Simulation summary

When Sr2LuBiO6 [P21/c] is calculated with r²SCAN+D4, the unit cell volume is 288.3 Å³, the number of atoms in the cell is 20 and the volume per atom is 14.41 Å³.
When VAl [Cmmm] is calculated with r2SCAN, the unit cell volume (Z = 2) is 58.12 Å³.
When YCuS2 [Pnma] is calculated with HSE06, the unit cell volume is 333.6 Å³, the number of formula units Z is 4 and the volume per atom is 20.85 Å³.
When NaICl2 [R-3m] is calculated with SCAN, the unit cell volume (hexagonal axes, 12 atoms) is 361.6 Å³.
When Y2PdAg [P4/mmm] is calculated with PET-OMat-S (machine-learned potential), the unit cell volume is 91.68 Å³ and the number of formula units Z is 1.
We ran r2SCAN on MgCuZn [Imma] and found that its unit cell volume (12 atoms) is 178.0 Å³ and its volume per atom is 14.83 Å³.
We ran PET-MAD-S 1.6 (machine-learned potential) on HfZrIn2N4 [Imma] and found that its unit cell volume is 395.5 Å³ and its number of formula units Z is 4.
When ScPdGa [P-6m2] is calculated with r2SCAN, the unit cell volume (3 atoms) is 52.09 Å³.